## AlS [P6_3/mmc, no. 194]
r2SCAN+rVV10 results
E_exf: 14.6 meV/Å^2
exfoliation energy: 40 meV atom⁻¹
single-layer ionisation potential: 6.40 eV
depth of the monolayer conduction band minimum below the vacuum level: 4.02 eV

## Tl2SeO3 [C2/m, no. 12]
r2SCAN+rVV10 results
E_exf: 18.1 meV/Å^2
exfoliation energy: 64 meV atom⁻¹
exfoliation energy of the unrelaxed monolayer: 23.6 meV/Å^2

## GeP [R3m, no. 160]
r2SCAN+rVV10 results
E_exf: 17.3 meV/Å^2
exfoliation energy: 49 meV atom⁻¹
single-layer ionisation potential: 6.04 eV
depth of the monolayer conduction band minimum below the vacuum level: 4.33 eV

## ScSb3Te6 [R-3m, no. 166]
r2SCAN+rVV10 results
E_exf: 18.7 meV/Å^2

## YSeI [Pmmn, no. 59]
r2SCAN+rVV10 results
E_exf: 12.2 meV/Å^2
exfoliation energy: 48 meV atom⁻¹
single-layer ionisation potential: 6.64 eV
depth of the monolayer conduction band minimum below the vacuum level: 3.86 eV

## SrCI [C2/m, no. 12]
r2SCAN+rVV10 results
E_exf: 10.6 meV/Å^2
exfoliation energy: 33 meV atom⁻¹
single-layer ionisation potential: 7.10 eV

## GdB [Cmcm, no. 63]
r2SCAN+rVV10 results
E_exf: 114.9 meV/Å^2
E_exf (no vdW term): 98.01 meV/Å^2

## NiRh2F11 [Iba2, no. 45]
r2SCAN+U+rVV10 results
E_exf: 12.4 meV/Å^2
exfoliation energy: 31 meV atom⁻¹
single-layer ionisation potential: 8.86 eV
depth of the monolayer conduction band minimum below the vacuum level: 8.72 eV
M_tot (monolayer): 5 μB per formula unit